First-principles data

intermetallic Sr2Pt3In4(21-30) surface (space group P-62m), Sr-terminated, with SrIn beneath and, on the other side, Sr2Pt-terminated, with Pt beneath
functional: r2SCAN
mean specific surface energy: 0.92 J/m²
average of the principal surface stresses (mean of both faces, tension positive): 0.8 N/m

niobium manganese phosphide (NbMnP) (space group Pnma), (100) facet, terminated by a half-occupied layer of P, with P beneath and, on the other side, terminated by a half-occupied layer of P, with Mn beneath
functional: r2SCAN
mean specific surface energy: 2.25 J/m²
average of the principal surface stresses (mean of both faces, tension positive): 2.5 N/m